Formula; Symmetry; System; Theory; Result; observed
V2SrTeO8; #12; -; DFT (r2SCAN); formation energy -2.33 eV per atom; -
Hf2Ag; I4/mmm; -; DFT (r2SCAN); "plasma frequency 3.68 eV; rms Fermi velocity 5.35 ×10⁵ m/s; resistivity times mean free path 20.9 ×10⁻¹⁶ Ω m²; lowest plasma frequency 3.46 eV; highest plasma frequency 3.78 eV; resistivity times mean free path along best axis 19.3 ×10⁻¹⁶ Ω m²"; -
Ta3N5(001) on a BaMoO4(101) substrate; -; -; r2SCAN+rVV10; "work of separation 1.33 J/m²; shortest distance across 2.13 Å; interface dipole 2.96 eV"; -
CeLi2KI6; #146; -; r2SCAN+U; "nearest neighbours (Li–I) 2.96 Å; nearest neighbours (Ce–I) 3.16 Å; nearest neighbours (K–I) 3.41 Å"; -
Al(111) on a Cr(111) substrate, fit 3; -; -; r2SCAN+rVV10; "work of separation 3.57 J/m²; shortest distance across 2.49 Å; contact potential 0.292 eV"; -
Rb2LiLaB2O6; #14; -; DFT (r2SCAN); "nearest neighbours (B–O) 1.37 Å; nearest neighbours (Li–O) 1.84 Å; nearest neighbours (La–O) 2.44 Å; nearest neighbours (Rb–O) 2.84 Å"; -
molybdenite (molybdenum disulphide); #194; N atom occupying a S lattice site; hybrid DFT (HSE06); "net spin moment (charge 0) 1 μB; net spin moment (charge -1) 0 μB"; -
Fr2TeCl4; #139; -; r2SCAN+rVV10; "energy above hull 67 meV/atom; density 4.32 g/cm³; formation energy with spin-orbit coupling -1.601 eV/atom"; -
Li9NSe3; #221; -; HSEsol; calculated band gap 3.12 eV; -
Gd2S3-type scandia; #62; calculated at 300 K; DFT (r2SCAN); "lattice thermal conductivity 4.2 W/(m K); isotopically pure lattice thermal conductivity 4.2 W/(m K); lattice thermal conductivity in 100 nm grains 3.8 W/(m K); lattice thermal diffusivity 1.4 mm²/s; isochoric heat capacity 3.06 MJ/(m³ K); heat capacity weighted anharmonic linewidth percent of frequency 3.5"; Sc2O3 (Ia-3): thermal conductivity 16.5 W/(m K) (single crystal)
CrAl3Mg2S8; #166; calculated at 600 K; DFT (r2SCAN); "lattice thermal conductivity within one 100 nm grain (a) 3.9 W/(m K); lattice thermal conductivity within one 100 nm grain (b) 3.9 W/(m K); lattice thermal conductivity within one 100 nm grain (c) 4.3 W/(m K)"; -
Cu3Sr2O5; #65; -; DFT (r2SCAN); bulk modulus 116 GPa; -
Zn3AsIBr2; #6; -; r2SCAN+rVV10 shifted to the HSE06 gap; "calculated onset above band gap 0.30 eV; onset of direct absorption at 10 per μm 3.64 eV; direct absorption at 589 nm 0.00 per μm; efficiency of an ideal solar cell 0.5 μm thick by direct absorption 9.7 %"; -
SnZnCuZr; #47; -; DFT (r2SCAN); "quadrupole coupling size (Cu) 14.3 MHz; highest NQR line (Cu) 7.28 MHz; field gradient Vzz (Zn) 4.61 ×10²¹ V/m²; field gradient's asymmetry (Zn) 0.65; quadrupole coupling size (Zn) 13.6 MHz; highest NQR line (Zn) 3.81 MHz"; -
Pd2LaO4; #88; spin polarization neglected; DFT (r2SCAN); "shear modulus 42.3 GPa; Young's modulus 116 GPa"; -
Sn6GaIn8(0001) surface; #148; film thickness 12.7 Å; hybrid DFT (HSE06); work function 3.96 eV; -